| Compound | Symmetry | Method | Energy above the hull (EAH) [meV per atom] | Cohesive energy [eV/atom] | Electronic DOS g(EF) [per eV per atom] | Unrenormalised electronic heat capacity coefficient [mJ/(mol K²)] | Volumetric mass density [g/cm3] | ΔHf (incl. SOC) [eV/atom] |
|---|---|---|---|---|---|---|---|---|
| CrNi2Pt8 | C2/m | DFT-r2SCAN | 32 | 5.46 | 0.87 | 22.7 | 18.08 | -0.150 |
| Sr3Mn2Sn7 | Cmmm | DFT-r2SCAN | 64 | 3.29 | 0.36 | 10.2 | 5.96 | -0.405 |